{"compound": "cubic Ca6HfO8", "space_group": "Fm-3m", "method": "r2SCAN", "Fröhlich coupling constant α for electrons": 2.59, "electron-polaron binding energy E_b [meV]": 190, "effective mass of the electron polaron [m₀]": 1.3, "Fröhlich α (holes)": 5.22, "binding energy of the hole polaron [meV]": 401, "hole polaron effective mass [m₀]": 18}
{"compound": "monoclinic AgCdAlTe3", "space_group": "Cm", "method": "r2SCAN", "ΔE_f [eV atom⁻¹]": -0.46}